{"compound": "Ta2V2WCr", "space_group": "P4mm, tetragonal", "method": "PET-OMat-S (machine-learned potential)", "unit-cell volume (6 atoms) [Å³]": 91.21}
{"compound": "SrCaS6", "space_group": "P-4", "method": "LDA", "volume of the unit cell (8 atoms) [Å³]": 156.5}
{"compound": "NaAlCrO4", "space_group": "P2_13, cubic", "method": "PBE+U", "cell volume [Å³]": 449.4, "number of atoms in the cell": 28}
{"compound": "M'-LuTaO4", "space_group": "P2/c", "method": "WC", "cell volume [Å³]": 140.6, "number of atoms in the cell": 12}
{"compound": "Ni6BiSb", "space_group": "Cmmm, orthorhombic", "method": "HSE06", "remark": "doubtful: it relaxed to a cell whose proportions differ from the given one's by over 8%", "unit cell volume [Å³]": 207.3, "number of atoms in the cell": 16, "volume per atom [Å³]": 12.96}
{"compound": "In2AlGa3N6", "space_group": "Cm", "method": "PET-OMat-S+D3(BJ) (machine-learned potential)", "conventional cell volume (Z = 2) [Å³]": 303.1}
{"compound": "CsRbK2Sr4Bi4", "space_group": "I4mm, tetragonal", "method": "HSE06", "unit cell volume [Å³]": 1152, "number of formula units Z": 2, "volume per atom [Å³]": 48.01}
{"compound": "Ir4Ni4Ge3Si5", "space_group": "Pm", "method": "PET-OMat-S (machine-learned potential)", "unit cell volume [Å³]": 224.1, "number of formula units Z": 1, "volume per atom [Å³]": 14.01}
{"compound": "WTcIr2", "space_group": "Pmm2, orthorhombic", "method": "r2SCAN", "unit cell volume (4 atoms) [Å³]": 57.88}
{"compound": "Ti3S5Te", "space_group": "P31m, trigonal", "method": "rVV10", "volume of the conventional unit cell [Å³]": 192.2, "number of atoms in the cell": 9, "volume per atom [Å³]": 21.36}
{"compound": "La3Rh2In3", "space_group": "P-62m, hexagonal", "method": "MS2", "unit cell volume [Å³]": 199.7, "number of formula units Z": 1, "volume per atom [Å³]": 24.97}
{"compound": "CaNdNi6", "space_group": "R3m", "method": "r2SCAN", "cell volume V (hexagonal axes, 72 atoms) [Å³]": 1041}